DFT results

crystal	space group	method	latent heat of fusion (AIMD) [kJ/mol]	relative volume change upon fusion [%]	solid-phase volume Vs at the calculated Tm (AIMD) [Å³ per atom]	AIMD liquid density at the calculated melting point [g cm⁻³]	average atomic diffusion coefficient in the melt at the calculated melting point (AIMD) [10⁻⁵ cm²/s]	N(EF) of the liquid at the calculated Tm (AIMD) [per eV and atom]
hexagonal TbAuGe	P6_3mc, hexagonal	ab initio molecular dynamics (r2SCAN, at a learned potential's melting point)	87.9	6.8	22.77	9.76	1.9	0.49